Calculated properties

Formula  Symmetry  Functional  Result
HfTaNi4  P4/mmm  r2SCAN meta-GGA  cell volume V (6 atoms) 80.22 Å³
Mg2Pd2InSb3  P63mc  r²SCAN+rVV10  unit cell volume (Z = 2) 362.7 Å³
GaN  -  r2SCAN meta-GGA  unit-cell volume 45.48 Å³; number of atoms in the cell 4
BaCoNiAs2  I-4m2  MACE-MPA-0 (machine-learned potential)  cell volume 202.1 Å³; number of atoms in the cell 10
Sc6InSnC2  Fm-3m  DFT (PBE)  unit cell volume 746.6 Å³; number of formula units Z 4
TlAgZn2O4  I-42m  r2SCAN meta-GGA  unit cell volume (Z = 2) 227.7 Å³
CsRbK4Te2H2  I4/mmm  r²SCAN+D3(BJ)-ATM  unit cell volume 652.6 Å³; number of formula units Z 2
NaYO2  R-3m  r2SCAN meta-GGA  volume of the conventional unit cell (hexagonal axes) 165.4 Å³; number of formula units Z 3
CuPt-type InAlP2  -  GFN1-xTB (tight binding)  unit-cell volume (hexagonal axes) 285.5 Å³; number of formula units Z 3
YScS4  P-1  DFT (PBEsol)  volume of the conventional unit cell (12 atoms) 246.4 Å³; volume per atom 20.54 Å³
Ca5Ni9Si4  R-3m  r2SCAN meta-GGA  unit cell volume (hexagonal axes) 806.8 Å³; number of atoms in the cell 54
SrBe3O4  P-62c  HSE06 hybrid DFT  volume of the unit cell 161.9 Å³; number of atoms in the cell 16; volume per atom 10.12 Å³
MnCoGe4  I4/m  r2SCAN meta-GGA  cell volume V 362.9 Å³; number of formula units Z 4
MnTi2VO8  Cm  DFT (PBE)  cell volume (Z = 2) 254.9 Å³
Fe11Ni9Si12  Amm2  DFT (PBEsol)  unit cell volume 700.8 Å³; number of atoms in the cell 64
CuAu-ordered GaP0.5As0.5  P-4m2  RPBE  cell volume V 92.75 Å³; number of atoms in the cell 4
tetragonal BaMoO4  -  r2SCAN meta-GGA  unit cell volume (Z = 4) 402.7 Å³
Ba4Ti3O10  Cmce  PET-OMat-S (machine-learned potential)  unit cell volume 978.6 Å³; number of formula units Z 4
Zn3SnO2F6  P2/m  r²SCAN+rVV10  unit-cell volume (Z = 1) 139.1 Å³
LaMgMnSnO6  Pc  r²SCAN+U  unit cell volume 239.4 Å³; number of formula units Z 2; volume per atom 11.97 Å³
Sc2Ru5P3  Cmc21  r2SCAN meta-GGA  unit cell volume (40 atoms) 566.0 Å³
cubic perovskite AgZnF3  -  r2SCAN meta-GGA  unit cell volume (Z = 1) 63.55 Å³
Lu4SnC2Bi  P-6m2  AM05  unit-cell volume 161.6 Å³; number of atoms in the cell 8
Mn2SbAs  P-6m2  r2SCAN meta-GGA  volume of the unit cell 78.48 Å³; number of formula units Z 1